Computed values

1L-PbI2/Cu(100) interface / r2SCAN+rVV10 / unrelaxed work of separation: 0.482 J/m² / spacing: 2.72 Å / work function of the contact: 4.61 eV / change of vacuum level on adding the sheet: -0.672 eV
monolayer arsenene on Rh(110) / r2SCAN+rVV10 (remark: the sheet didn't stay whole) / unrelaxed work of separation: 3.695 J/m² / spacing: 1.835 Å / work function of the contact: 4.566 eV